DFT results

Compound	Symmetry	Functional	Formation energy from the elements [eV atom⁻¹]
EuIrGa₃	I4mm, No. 107	DFT-r2SCAN	-0.6
La2Ni2I	P-6m2	DFT-r2SCAN	-0.8